[PBEsol] Mg5Ni6Al [Immm]: conventional cell volume = 318.9 Å³, number of atoms in the cell = 24